Formula; Space group; Method; Result
BiGaO5Zr; C2/c, #15; r²SCAN; "nearest neighbours (Ga–O) 1.83 Å; nearest neighbours (Zr–O) 2.05 Å; nearest neighbours (Bi–O) 2.22 Å"
HfSb3Zr2; Cmcm, #63; r²SCAN; "nearest neighbours (Hf–Sb) 2.83 Å; nearest neighbours (Zr–Sb) 2.95 Å"
BFeNi2O5; Pbam, #55; r²SCAN+U; "nearest neighbours (B–O) 1.37 Å; nearest neighbours (Ni–O) 1.96 Å; nearest neighbours (Fe–O) 1.97 Å"
AuBaCa2Sr; P4/mmm, #123; r²SCAN; "nearest neighbours (Ca–Au) 2.98 Å; nearest neighbours (Ba–Au) 3.15 Å; nearest neighbours (Ba–Sr) 4.21 Å"
AlBaO8V2; P-3m1, #164; r²SCAN; "nearest neighbours (V–O) 1.66 Å; nearest neighbours (Al–O) 1.87 Å; nearest neighbours (Ba–O) 2.84 Å"
AgCsTe2Tl; C2/m, #12; r²SCAN+rVV10; "nearest neighbours (Ag–Te) 2.81 Å; nearest neighbours (Tl–Te) 2.98 Å; nearest neighbours (Cs–Te) 3.82 Å"
BaIn2Mg2Sr; P-3m1, #164; r²SCAN; "nearest neighbours (Mg–In) 3.01 Å; nearest neighbours (Sr–Mg) 3.44 Å; nearest neighbours (Ba–In) 3.86 Å"
Fr2KInBr6; Fm-3m; r²SCAN+rVV10; "nearest neighbours (In–Br) 2.67 Å; nearest neighbours (K–Br) 3.06 Å; nearest neighbours (Fr–Br) 4.06 Å"
NdRb3Se6Tm2; C2/m, #12; r²SCAN+rVV10; "nearest neighbours (Tm–Se) 2.85 Å; nearest neighbours (Nd–Se) 2.95 Å; nearest neighbours (Rb–Se) 3.35 Å"
Ga3In4MgSr2; P-4m2, #115; r²SCAN; "nearest neighbours (In–Ga) 2.66 Å; nearest neighbours (Mg–In) 2.84 Å; nearest neighbours (Sr–Ga) 3.52 Å"
Rb2Np2PuSe6; C2/m; r²SCAN+rVV10; "nearest neighbours (Pu–Se) 2.88 Å; nearest neighbours (Np–Se) 2.90 Å; nearest neighbours (Rb–Se) 3.45 Å"
Ca2O4Si; C2, #5; r²SCAN; "nearest neighbours (Si–O) 1.60 Å; nearest neighbours (Ca–O) 2.18 Å"